{"compound": "Ba-Sr-Pd compound BaSr3Pd", "space_group": "#65", "method": "r2SCAN+rVV10", "formation energy [eV per atom]": -0.27}